cubic Ga3 Mg1 (space group Pm$\bar{3}$m, #221) by DFT (r2SCAN) → field gradient Vzz (Mg) 0.00 ×10²¹ V/m², field gradient Vzz (Ga) 2.52 ×10²¹ V/m², field gradient's asymmetry (Ga) 0.00, quadrupole coupling size (Ga) 10.4 MHz, highest NQR line (Ga) 5.21 MHz
triclinic Be2 Cl6 Hg1 Tl2 (space group P$\bar{1}$, #2) by r2SCAN+rVV10 → field gradient Vzz (Tl) -4.72 ×10²¹ V/m², field gradient Vzz (Be) -0.30 ×10²¹ V/m², field gradient's asymmetry (Be) 0.77, quadrupole coupling size (Be) 0.385 MHz, highest NQR line (Be) 0.211 MHz